Simulation summary

HSE06 gives a neutral Ni vacancy in VNi2Zn (space group P4/mmm) (32-atom cell, from the pure elements) (remark: doubtful: it includes the strain energy of another functional's geometry) a formation energy of 2.0 eV.
SevenNet-0 (machine-learned potential) gives a neutral tin-on-sodium antisite defect in sodium hexafluorostannate (space group No. 162) (27-atom cell, from the pure elements) a formation energy of 2.9 eV.
r2SCAN gives a neutral manganese-on-germanium antisite defect in Mn$_3$Ge (space group No. 139) (32-atom cell, Mn-rich) a formation energy of 0.4 eV.
r2SCAN predicts that a neutral oxygen vacancy defect in Ba$_8$Sc$_3$HfTa$_4$O$_{24}$ (space group No. 221) (O-rich) has a formation energy of 7.0 eV.
r2SCAN+U predicts that a neutral cobalt vacancy defect in cobalt rhodite (space group No. 227) (Co-rich) has a formation energy of 2.7 eV.
MS1 gives a neutral H interstitial in Ga6NP2As3 (space group C2) (36-atom cell, from the pure elements) (remark: doubtful: it includes the strain energy of another functional's geometry) a formation energy of 0.8 eV.
r2SCAN predicts that a neutral Mg interstitial in KMg4Bi3 (space group P4/mmm) (32-atom cell, from the pure elements) (remark: doubtful) has a formation energy of 1.4 eV.
r2SCAN predicts that a neutral yttrium vacancy defect in YAg$_4$Al$_2$ (space group No. 139) (Y-rich) has a formation energy of 2.4 eV.
HSE06 gives a neutral Mg interstitial in Mg14GaSn (space group P-6m2) (32-atom cell, from the pure elements) (remark: doubtful: it includes the strain energy of another functional's geometry) a formation energy of 1.5 eV.
r2SCAN+SOC gives a neutral nitrogen self-interstitial in niobium nitride (space group No. 189) (36-atom cell, N-rich) a formation energy of 1.0 eV.
PBEsol gives a neutral carbon vacancy defect (next to 6 Hf) in Hf$_3$ZrC$_2$N$_2$ (space group No. 160) (32-atom cell, from the pure elements) a formation energy of 2.0 eV.
HSE06 predicts that a neutral copper vacancy defect in Ta$_3$Cu (space group No. 223) (32-atom cell, Ta-rich) (remark: doubtful: it includes the strain energy of another functional's geometry) has a formation energy of 3.6 eV.